First-principles data

formula & symmetry & theory & result \\
\hline
orthorhombic LaSb3O9 & Cmcm, orthorhombic & DFT (r2SCAN) & rms displacement at 298 K (O, a) 0.091 Å; rms displacement at 298 K (O, b) 0.077 Å; rms displacement at 298 K (O, c) 0.078 Å \\
rhombohedral CoGaV3Se8 & R3m, rhombohedral & DFT (r2SCAN) & rms displacement at 298 K (Co, c) 0.087 Å; rms displacement at 298 K (Co, perpendicular to c) 0.093 Å; rms displacement at 298 K (Ga, c) 0.088 Å; rms displacement at 298 K (Ga, perpendicular to c) 0.083 Å; rms displacement at 298 K (V, c) 0.084 Å; rms displacement at 298 K (V, perpendicular to c) 0.082 Å \\
triclinic InAsO4·H2O & P-1, triclinic & DFT (r2SCAN) & rms displacement at 298 K (In, a) 0.080 Å; rms displacement at 298 K (In, b) 0.082 Å; rms displacement at 298 K (In, c) 0.079 Å; rms displacement at 298 K (H, a) 0.145 Å; rms displacement at 298 K (H, b) 0.146 Å; rms displacement at 298 K (H, c) 0.220 Å \\
tetragonal Ga4GeSb2Se & I-42m, tetragonal & r2SCAN+rVV10 & rms displacement at 298 K (Se, c) 0.094 Å; rms displacement at 298 K (Se, perpendicular to c) 0.095 Å \\